Simulation summary

MnFeNiGa [F-43m], (110) surface, 8.0 Å film / TM / density of states within about 0.2 eV of the Fermi level: 0.798 states/eV per atom / spin polarisation near the Fermi level: 10.69 % / largest spin moment on one atom: 3.325 μB
Fe2Pd7 [P-62m], at the lattice parameters of Fe2Ni7 / optPBE-vdW / density of states within about 0.2 eV of the Fermi level: 0.720 states/eV per atom / spin polarisation near the Fermi level: -19.36 % / largest spin moment on one atom: 2.751 μB